Simulation summary

Formula & Space group & Method & Result \\
\hline
Ba5PI5 & C2/m & r²SCAN+rVV10 & states at Fermi level with spin-orbit coupling 0.44 per eV per atom \\
intermetallic CrPd$_6$Au$_5$ & P2/m & r2SCAN & states at Fermi level with spin-orbit coupling 0.75 per eV per atom \\
UNiB4 & I4/mmm & r2SCAN & states at Fermi level with spin-orbit coupling 0.54 per eV per atom \\
HfZrZn6 & P-6m2 & r2SCAN & states at Fermi level with spin-orbit coupling 0.44 per eV per atom; cohesive energy with spin-orbit coupling 2.83 eV/atom \\